r2SCAN+rVV10 shifted to the HSE06 gap predicts that Ba₂UNpS₆ (P2₁/c) has a refractive index n (λ → ∞) of 2.85, a high-frequency relative permittivity of 8.12, an index of refraction n for 589 nm light of 1.74, an optical anisotropy Δn in the long-wavelength limit of 0.085, a Δn(589 nm) of 0.454 and a direct-transition absorption onset at α = 1 × 10⁴ cm⁻¹ of 1.16 eV.
DFT-r2SCAN gives Pd2HfIn (Fm-3m) a L* of 65, an a* (CIELAB colour) of 13, a b* of -2 and a CIE 1976 a,b chroma of 14.
DFT-r2SCAN gives CaInCrF₆ (P312) (constrained to the CaInVF₆ lattice) a softest optical mode frequency at q = 0 (negative if unstable) of 46.68 cm⁻¹.
DFT-r2SCAN gives Sr₄NiRh₂C₅ (C2/m) an elastic stiffness constant C46 of -0.4 GPa.
SevenNet-0 (machine-learned potential) predicts that Y2Ni2Te (P-6m2) has a bulk elastic modulus of 66 GPa.
r2SCAN+rVV10 predicts that K₂Cu(C₂O₄)₂·4H₂O (P2₁/c) has an elastic stiffness constant C46 of 0.4 GPa.
r2SCAN+rVV10 gives Cu₂SeS₃ (P2₁) a reflectance difference between polarizations at 633 nm of 0 points and a red-green coordinate a* minus yellow-blue coordinate b* of 10.
r2SCAN+rVV10 gives CsCuS₄ (P-1) a distance between nearest sulfur atoms of 2.08 Å, a nearest-neighbour Cu–S distance of 2.30 Å and a nearest-neighbour Cs–S distance of 3.43 Å.
r2SCAN+U gives RuV₂O₅ (P-1) a largest atom-resolved magnetic moment of 1.30 μ_B, a magnetisation μ0M of 0.29 T and a FM stabilisation energy against the most favourable competing order of 16 meV per magnetic atom.
r2SCAN+rVV10 predicts that Ca₂IBr₃ (P-3m1) has an electric field gradient Vzz at I of 1.13 ×10²¹ V/m², a (Vxx − Vyy)/Vzz at the I site of 0.00, a magnitude of the I quadrupole coupling constant of 18.8 MHz, a highest ν_NQR(I) of 5.64 MHz, an electric field gradient Vzz at Br of -3.08 ×10²¹ V/m² and a (Vxx − Vyy)/Vzz at the Br site of 0.49.
r2SCAN+D3(BJ) gives CdI2-type NiO₂ a C33 of 46.59 GPa, a C44 of 11.87 GPa and a ν_VRH of 0.242.
r2SCAN+U gives a (110) slab of Mg₄VO₅ (I4/m) (a half-occupied layer of VO termination above MgO) a surface energy of 1.95 J m-2.
r2SCAN+rVV10 predicts that a (015) slab of Zn₄Sb₂Te₃ (P2₁2₁2) (remark: may be polar) has a surface energy of 0.48 J m-2.
DFT-r2SCAN predicts that Zr₂SeS₂ (C2/m) has a dip position in the reflection spectrum of 510 nm and a reflectance at the dip of 21 %.
DFT-r2SCAN gives Zr₂TiNi₄Sb₄ (I-42m) (remark: signs depend on the cell's orientation) an electro-optic coefficient r41 of 0.80 pm/V and an electro-optic coefficient r63 of 0.75 pm/V.
DFT-r2SCAN gives Y₄O₄S₃ (Amm2) a piezoelectric stress coefficient e33 maximized over crystal orientation of 0.28 C m⁻², a maximum longitudinal piezoelectric coefficient d33* of 5.0 pC/N, a maximum shear piezoelectric charge constant of 12.9 pC/N, an absolute value of the hydrostatic piezoelectric modulus dh of 0.3 pC/N, a maximum longitudinal g coefficient of 32.9 mV m/N and a largest squared thickness coupling factor of 0.3 %.